Calculated properties

When In2BC2 (I4/mmm) is calculated with PBEsol, the lowest q = 0 optical phonon frequency ν_opt (minus sign if imaginary) is 91.63 cm⁻¹.
When nickel carbodiimide (NiCN2) (P6_3/mmc) is calculated with r²SCAN, the maximum integrated spin magnetization within an atomic sphere is 1.48 μB, the splitting between spin-up and spin-down bands averaged over the top 1 eV of filled states is 0.049 eV, the splitting between spin-up and spin-down bands averaged over the bottom 1 eV of empty states is 0.027 eV and the energy by which the best altermagnetic configuration is favored over the best non-altermagnetic one is 20 meV per magnetic atom.
We ran r2SCAN with HSE06 band edges on boron-site germanium in w-boron nitride (in the growth limit that most favours this defect) and found that its E_form at the VBM (q = -1) is 13.88 eV.
When MnAlGe (Pnma) is calculated with PET-OMat-S (machine-learned potential), the lowest q = 0 optical phonon frequency ν_opt (minus sign if imaginary) is 111.0 cm⁻¹.